Computed values

* orthorhombic AgCu3Ga4Pt8 [Immm], under 10 GPa: MS-B86bl density of states within about 0.4 eV of the Fermi level 0.254 states/eV per atom
* trigonal C3GeMoTi [P3m1], biaxially strained by -0.8% in the (0001) plane: HSE06 density of states within about 0.4 eV of the Fermi level 0.105 states/eV per atom, energy relative to the unstrained cell 2.112 meV/atom, mean in-plane stress, positive in tension -3.369 GPa
* hexagonal Cu7Zn2 [P-62m], neutral zinc-on-copper antisite (ZnCu) (13-fold site), simulation box of 27 atoms: r²SCAN density of states within about 0.4 eV of the Fermi level 0.279 states/eV per atom
* SrPb2SnO [P4/mmm]: PBEsol density of states within about 0.4 eV of the Fermi level 0.256 states/eV per atom, shear modulus (Hill average) 31.11 GPa, Young's modulus (Hill average) 79.07 GPa, highest zone-centre vibration of the computed cell 338.1 cm⁻¹, Poisson's ratio (Hill average) 0.271, longitudinal speed of sound in a polycrystal 3.419 km/s
* Mg3Pt2PdGa3 [P31m], neutral Ga-on-Pt antisite, 27-atom cell: rVV10 density of states within about 0.4 eV of the Fermi level 0.348 states/eV per atom
* TaNb6MoC4 [P3m1], neutral Nb vacancy (site 5 of 6), 48-atom cell: PBEsol density of states within about 0.4 eV of the Fermi level 0.491 states/eV per atom
* tetragonal As3Cu4GeSr2 [P-4m2], neutral copper-site vacancy (VCu) (site 3 of 3), simulation box of 30 atoms: HSE06 density of states within about 0.4 eV of the Fermi level 0.269 states/eV per atom
* AgCu3Al12 [Fmmm], Au substituting for Cu (next to 4 Ag and 8 Al), 1 in 6: r²SCAN+rVV10 density of states within about 0.4 eV of the Fermi level 0.277 states/eV per atom
* orthorhombic Cr5Nb6Ni [Immm], [001] axis strained uniaxially by -3.6%: rMS-RPBEl density of states within about 0.4 eV of the Fermi level 0.917 states/eV per atom
* hexagonal ClNPd2 [P-6m2], at the lattice parameters of Cu2NCl: rev-vdW-DF2 density of states within about 0.4 eV of the Fermi level 0.814 states/eV per atom
* NiGa2S4 [C2/m], -3% biaxial strain in the (001) plane: rev-vdW-DF2 density of states within about 0.4 eV of the Fermi level 0.291 states/eV per atom, largest spin moment on one atom 0.904 μB, energy relative to the unstrained cell 16.55 meV/atom, mean in-plane stress, positive in tension -4.617 GPa
* Zr7C2N5 [P-1], neutral Zr vacancy (next to 3 C and 3 N), 28-atom cell: r²SCAN density of states within about 0.4 eV of the Fermi level 0.218 states/eV per atom